DFT results

Crystal	Space group	Theory	Entropy at 298.15 K [J/(mol K)]	experiment
Sc2SbSe	#123	DFT-r2SCAN	142.28	-
CaCu2Ga3	#191	DFT-PBEsol	221.70	-
ordered Sr0.5Ca0.5S	#166	PET-OMAD-S (machine-learned potential)	62.84	-
rhombohedral BaTiO3	#160	PET-OMAD-S (machine-learned potential)	108.30	BaTiO3 (P4mm): standard entropy = 107.9 J/(mol K) (298 K)
CaAuP	P63/mmc	DFT-r2SCAN	110.04	-
SrO	#194	PET-OMAD-S (machine-learned potential)	54.46	SrO (Fm-3m): standard entropy = 55.52 J/(mol K) (298 K)
ordered BaS0.5Se0.5	#166	DFT-r2SCAN	84.94	-
NbGe2	#139	DFT-r2SCAN	94.08	-